First-principles data

Calculations on alpha-NaVO3 in C2/c with r2SCAN+rVV10 yield a unit cell volume of 537.2 Å³ and a number of formula units Z of 8.
Calculations on monoclinic RbTl2VO4 in P2_1/m, no. 11 with r2SCAN+rVV10 yield a unit cell volume of 309.4 Å³, a number of atoms in the cell of 16 and a volume per atom of 19.34 Å³.
Calculations on monoclinic Tl2Hg3S4 in C2, no. 5 with r2SCAN+rVV10 yield a unit cell volume of 516.4 Å³ and a number of formula units Z of 2.
Calculations on orthorhombic NbMoIrPt in Pmmm, no. 47 with r2SCAN yield a unit cell volume (4 atoms) of 61.64 Å³ and a volume per atom of 15.41 Å³.
With MACE-MPA-0 (machine-learned potential), we obtain for orthorhombic LaPd2Hg2 in Fmmm, no. 69 a unit cell volume of 462.5 Å³ and a number of atoms in the cell of 20.
Calculations on orthorhombic GaBAsSb in Pmm2, no. 25 with PBEsol yield a unit cell volume of 80.87 Å³, a number of formula units Z of 1 and a volume per atom of 20.22 Å³.
Calculations on trigonal SrNi2As2 in P-3m1, no. 164 with PET-OMat-S (machine-learned potential) yield a unit cell volume of 98.33 Å³, a number of atoms in the cell of 5 and a volume per atom of 19.67 Å³.
With r2SCAN, we obtain for tetragonal lutetium phosphate (LuPO4) in I-42m, no. 121 a unit cell volume of 136.0 Å³ and a number of formula units Z of 2.
With PBE+U, we obtain for orthorhombic SrMn4InO7 in Cmc2_1, no. 36 a unit cell volume of 756.1 Å³, a number of formula units Z of 4 and a volume per atom of 14.54 Å³.
With r2SCAN, we obtain for BaPtAuAsSb in P4/nmm a unit cell volume (Z = 2) of 237.0 Å³ and a volume per atom of 23.70 Å³.
Calculations on hexagonal HfVN2 in P-6m2, no. 187 with PBEsol yield a unit cell volume of 47.13 Å³ and a number of atoms in the cell of 4.
Calculations on rhombohedral Co16Si15P in R3, no. 146 with r2SCAN yield a unit cell volume (hexagonal axes, 96 atoms) of 1009 Å³.
With r2SCAN, we obtain for tetragonal LiMg3Mn2Te6 in P-4m2, no. 115 a unit cell volume (Z = 1) of 389.8 Å³.
With r2SCAN, we obtain for LiMgBO3 in P-1 a unit cell volume (Z = 2) of 113.9 Å³.
With r2SCAN+rVV10, we obtain for ZnBe3Se4 in Amm2 a unit cell volume of 294.4 Å³ and a number of atoms in the cell of 16.
With PBE, we obtain for orthorhombic NaGaS2 in Pna2_1, no. 33 a unit cell volume of 385.9 Å³ and a number of formula units Z of 4.
Calculations on MgHg3Te4 in P-43m with HSE06 yield a unit cell volume of 279.3 Å³ and a number of formula units Z of 1.
With r2SCAN, we obtain for monoclinic Pb3SeTe2 in C2/c, no. 15 a unit cell volume (Z = 4) of 793.1 Å³.
With HSE06, we obtain for orthorhombic Ga4PAsSb2 in Pmm2, no. 25 a unit cell volume of 201.0 Å³ and a number of formula units Z of 1.
With r2SCAN, we obtain for beta-Zr in Im-3m a unit cell volume of 45.94 Å³, a number of atoms in the cell of 2 and a volume per atom of 22.97 Å³.
With PBEsol, we obtain for tetragonal LiSr2AuO4 in P4/mmm, no. 123 a unit cell volume (8 atoms) of 109.3 Å³.
With r2SCAN+rVV10, we obtain for orthorhombic tin selenide in Pnma, no. 62 a unit cell volume (8 atoms) of 219.0 Å³.
With LDA, we obtain for ZrP2O6H2 in P-3m1 a unit cell volume (Z = 1) of 131.9 Å³.
Calculations on tetragonal SrAuZnSi2 in I-4m2, no. 119 with HSE06 yield a unit cell volume (Z = 2) of 193.8 Å³.